Formula, Space group, Functional, Result
Ca4ZnCoSi4O14, P-4, HSE, calculated direct band gap 4.54 eV
H₆B₈O₁₅, Aem2, HSE, calculated direct band gap 9.62 eV
double perovskite Sr₂AlSbO₆, -, r²SCAN, calculated direct band gap 3.14 eV
Na₂MnPuS₄, P2/m, HSE, calculated direct band gap 1.33 eV
SrGe₄O₉, P321, HSE, calculated direct band gap 5.22 eV; density 4.84 g/cm^3; formation energy with respect to competing phases -18 meV per atom
RbSr(CO₃)F, P6̄m2, HSE, calculated direct band gap 5.96 eV
Bi₂TeO₆, Cmce, r2SCANh, calculated direct band gap 2.94 eV; calculated Eg^SOC 2.88 eV; density 8.91 g/cm^3; formation energy with respect to competing phases 7 meV per atom
BaLa₈CoSi₆O₂₆, P3, HSE, calculated direct band gap 5.12 eV